Calculated properties

Compound  Symmetry  Method  Result
pyrite-type CdS2  Pa-3  DFT (PBEsol)  cell volume V (12 atoms) 248.9 Å³; volume per atom 20.74 Å³
Ge3Pb2Sn  I-4m2, No. 119  DFT (PBEsol)  cell volume V (12 atoms) 366.7 Å³
CCaCdPd6  P4mm, No. 99  DFT (r2SCAN)  volume of the unit cell 139.3 Å³; number of formula units Z 1; volume per atom 15.48 Å³
tetragonal ClLaO  -  r2SCAN+rVV10  volume of the unit cell (6 atoms) 116.0 Å³
CuF6Zr  P-1, No. 2  SevenNet-l3i5 (machine-learned potential)  unit-cell volume (Z = 1) 129.5 Å³; volume per atom 16.19 Å³
Li2TlCl5  I4mm  PET-OMAD-S (machine-learned potential)  unit-cell volume (16 atoms) 598.4 Å³; volume per atom 37.40 Å³
Cl4Zr  P2/c, No. 13  PBE+D3(BJ)  cell volume V (Z = 2) 272.4 Å³
AlGaSb2  R3m, No. 160  DFT (PBEsol)  unit-cell volume (hexagonal axes) 347.6 Å³; number of formula units Z 3
TaAu  Cmcm  DFT (LDA)  unit cell volume (8 atoms) 134.2 Å³; volume per atom 16.77 Å³
GePtSi  Imm2, No. 44  LAK  cell volume 100.4 Å³; number of atoms in the cell 6
rhombohedral CoLaO3  -  DFT (LDA)  unit cell volume (hexagonal axes, Z = 6) 315.3 Å³; volume per atom 10.51 Å³
LuNaS2  R-3m, No. 166  DFT (PBEsol)  volume of the unit cell (hexagonal axes) 253.5 Å³; number of atoms in the cell 12; volume per atom 21.13 Å³
FeGeTi  Pnma, No. 62  DFT (r2SCAN)  unit cell volume (Z = 4) 171.5 Å³
Mn2P4Sb  Pnma, No. 62  DFT (PBE)  cell volume 419.7 Å³; number of formula units Z 4
MnMo3V4  Im-3m, No. 229  DFT (PBEsol)  volume of the unit cell (Z = 2) 214.2 Å³; volume per atom 13.39 Å³
AlC3Cr2Ti2  P63/mmc, No. 194  DFT (r2SCAN)  cell volume V (Z = 2) 176.0 Å³
Cs2Ag2HfSe4  C222  rev-vdW-DF2  unit-cell volume 573.7 Å³; number of atoms in the cell 18
CoRhGe2  Pmc21  DFT (r2SCAN)  conventional cell volume (8 atoms) 112.3 Å³; volume per atom 14.04 Å³
C2SiTi3 MAX phase  -  DFT (r2SCAN)  cell volume V (12 atoms) 144.1 Å³; volume per atom 12.01 Å³
Ba2InSbTe5  Cmc21, No. 36  MACE-MPA-0 (machine-learned potential)  unit cell volume 1352 Å³; number of formula units Z 4; volume per atom 37.57 Å³
ZnS  P3m1  DFT (PBEsol)  volume of the conventional unit cell 384.8 Å³; number of atoms in the cell 20
1T-NbTe2  P-3m1, No. 164  vdW-DF-C09  cell volume V 78.99 Å³; number of formula units Z 1
Pt2Ru4TaW  I4/mmm, No. 139  SevenNet-l3i5 (machine-learned potential)  cell volume V (16 atoms) 241.5 Å³; volume per atom 15.09 Å³
CN3Ti4  C2/m, No. 12  GFN1-xTB (tight binding)  unit cell volume (Z = 2) 149.9 Å³
zinc-blende BePo  -  r2SCAN+rVV10  unit cell volume (8 atoms) 199.9 Å³; volume per atom 24.99 Å³
In2Ga4ScAlSe12  P1  DFT (PBEsol)  conventional cell volume 470.3 Å³; number of formula units Z 1
Nd2Th3  R-3m, No. 166  DFT (r2SCAN)  unit cell volume (hexagonal axes) 499.3 Å³; number of atoms in the cell 15; volume per atom 33.29 Å³
BTa3  Pmmn, No. 59  DFT (r2SCAN)  conventional cell volume (Z = 20) 1174 Å³
Mg2CdO3  P-3m1  DFT (r2SCAN)  cell volume V (Z = 1) 63.00 Å³
cubic PdSe2  -  MACE-MPA-0 (machine-learned potential)  cell volume (Z = 4) 245.0 Å³
MoRu3  P63/mmc, No. 194  SevenNet-l3i5 (machine-learned potential)  unit cell volume (Z = 2) 115.0 Å³; volume per atom 14.37 Å³
Al4La  I4/mmm, No. 139  DFT (PBE)  volume of the unit cell 213.6 Å³; number of atoms in the cell 10